formula; space group; system; theory; calculated band gap [eV]
Bi3InS6; P21/m; -; HSE06+D3; 1.77
Ti4Bi2NaCsO12; Amm2; (001) in-plane biaxial strain of -1.5%; DD-RSH-CAM; 5.26